DFT results

When tetragonal Sr₃Si₂ [No. 127] is calculated with r2SCAN meta-GGA, the unit cell volume (10 atoms) is 318.0 Å³.

When rhombohedral Al₂GaCoO₆ [No. 146] is calculated with PBE+U, the unit cell volume (hexagonal axes) is 272.7 Å³ and the number of atoms in the cell is 30.

When rhombohedral Ni₇Ba₃B₂ [No. 166] is calculated with r2SCAN meta-GGA, the volume of the unit cell (hexagonal axes) is 562.3 Å³ and the number of atoms in the cell is 36.

We ran GGA-PBEsol on TaAg [Cmmm] and found that its volume of the unit cell (4 atoms) is 68.10 Å³.

When orthorhombic Ga₂Al₂N₂PSb [No. 38] is calculated with PET-OMat-S (machine-learned potential), the conventional cell volume is 273.7 Å³, the number of atoms in the cell is 16 and the volume per atom is 17.10 Å³.

We ran GGA-PBEsol on tetragonal Al₂Ag₄La [No. 139] and found that its unit cell volume (Z = 2) is 262.3 Å³.

We ran MACE-MPA-0 (machine-learned potential) on rhombohedral ErAgTe₂ [No. 166] and found that its unit-cell volume (hexagonal axes) is 352.9 Å³ and its number of atoms in the cell is 12.

We ran PET-OMAD-S (machine-learned potential) on cubic AlAu₂Ti [No. 225] and found that its cell volume is 258.8 Å³, its number of atoms in the cell is 16 and its volume per atom is 16.18 Å³.

When CaEr2S3 [P-3m1] is calculated with r2SCAN meta-GGA, the unit-cell volume (6 atoms) is 132.0 Å³.

We ran HSE06 hybrid DFT on rhombohedral CoIrZr₂ [No. 166] and found that its conventional cell volume (hexagonal axes) is 208.9 Å³, its number of atoms in the cell is 12 and its volume per atom is 17.41 Å³.

We ran r2SCAN+rVV10 on tetragonal Cd₂PCl [No. 122] and found that its volume of the conventional unit cell (Z = 4) is 436.8 Å³.

We ran PET-OMAD-S (machine-learned potential) on Ta2W [Fmmm] and found that its unit cell volume (Z = 4) is 202.9 Å³.

We ran rev-vdW-DF2 on PtPd3Te4Se4 [Cm] and found that its unit cell volume (24 atoms) is 536.7 Å³ and its volume per atom is 22.36 Å³.

When orthorhombic AlBN₂ [No. 25] is calculated with PET-OMat-S+D3(BJ) (machine-learned potential), the unit cell volume (16 atoms) is 188.4 Å³.

We ran DFT-LDA on rhombohedral silver aluminium oxide (AgAlO₂) [No. 160] and found that its unit cell volume (hexagonal axes, 12 atoms) is 124.2 Å³.

We ran GGA-PBEsol on orthorhombic SnZn₅Ca₆ [No. 71] and found that its cell volume is 581.0 Å³ and its number of formula units Z is 2.

We ran PET-OMAD-S (machine-learned potential) on LuPb2 [I4/mmm] and found that its unit cell volume is 161.6 Å³ and its number of formula units Z is 2.

We ran SevenNet-0 (machine-learned potential) on Pd2CoNi [P-6m2] and found that its unit-cell volume is 54.18 Å³ and its number of formula units Z is 1.

When tetragonal ordered HgS₀.₅Se₀.₅ [No. 115] is calculated with Stillinger-Weber (force field), the conventional cell volume is 106.3 Å³ and the number of atoms in the cell is 4.

When ReFe2In [Fm-3m] is calculated with DFT-LDA, the conventional cell volume (16 atoms) is 208.3 Å³ and the volume per atom is 13.02 Å³.

We ran r2SCAN meta-GGA on tetragonal Ni₂EuGe₂ [No. 139] and found that its cell volume V is 168.6 Å³, its number of atoms in the cell is 10 and its volume per atom is 16.86 Å³.

When orthorhombic ordered In₀.₅Ga₁.₅GeS [No. 17] is calculated with r2SCAN meta-GGA, the unit-cell volume is 375.2 Å³ and the number of atoms in the cell is 16.

When monoclinic ordered In₁.₅Al₀.₅S₃ [No. 8] is calculated with PET-OMat-S+D3(BJ) (machine-learned potential), the conventional cell volume is 441.7 Å³ and the number of atoms in the cell is 20.

When cubic TaAg₃S₄ [No. 215] is calculated with r2SCAN meta-GGA, the volume of the conventional unit cell is 225.1 Å³ and the number of formula units Z is 1.